crystal; symmetry; theory; cell volume (14 atoms) [Å³]
Sr2MgO2Cl2; No. 139; r2SCAN+rVV10; 247.4